{"compound": "V₃BN", "space_group": "Pnma", "method": "r2SCAN meta-GGA", "density [g/cm³]": 6.08, "energy above competing phases [meV/atom]": 198, "cohesive energy [eV/atom]": 5.82, "states at Fermi level [per eV per atom]": 0.48}
{"compound": "Mn2FeSbO6", "space_group": "P21/c", "method": "r2SCAN+U", "rms displacement at 298 K (Sb, a) [Å]": 0.055, "rms displacement at 298 K (Sb, b) [Å]": 0.054, "rms displacement at 298 K (Sb, c) [Å]": 0.056, "rms displacement at 298 K (O, a) [Å]": 0.081, "rms displacement at 298 K (O, b) [Å]": 0.083, "rms displacement at 298 K (O, c) [Å]": 0.086}
{"compound": "KZnCrCl₆", "space_group": "P3̄1c", "method": "r2SCAN+U+rVV10", "other spins edge below the valence band top [eV]": 0.19, "other spins edge above the conduction band bottom [eV]": 1.09}
{"compound": "YInCu₂O₄", "space_group": "P3̄m1", "system": "periodic 1/1 multilayer", "method": "M06-SX", "theoretical band gap [eV]": 2.35}
{"compound": "LiSrP₃O₉", "space_group": "P1̄", "system": "(011) slab, top layer Li, then half a plane of O, SrO and O, from the bulk band edges", "method": "HSE06 hybrid DFT", "surface electron affinity [eV]": -0.05}
{"compound": "Cs₄CdF₆", "space_group": "R3̄c", "method": "r2SCAN meta-GGA", "energy above hull [meV/atom]": 10, "cohesive energy [eV/atom]": 3.62, "density [g/cm³]": 4.90}
{"compound": "Rh₂AgGa₃", "space_group": "P4/mmm", "method": "DFT (PBEsol)", "phonon-limited resistivity at 300 K [μΩ cm]": 31.6}
{"compound": "CoRh₃", "space_group": "Pm3̄m", "method": "HSE06 hybrid DFT", "theoretical band gap [eV]": 0.00}